First-principles data

- monoclinic Tm$_{2}$S$_{3}$ [No. 11], Pd-for-Tm substitution: the study of a defect (r2SCAN, against HSE06's band edges) defect's formation energy in mid-gap, under the growth that favours it 1.38 eV